DFT results

With r²SCAN+DMFT at 600 K with a fixed double counting, paramagnetic, we obtain for Cr₂Co₄P₃ [Pnma] an instantaneous local moment (DFT+DMFT) of 2.66 μ_B and a DMFT persistent local moment of 1.88 μ_B.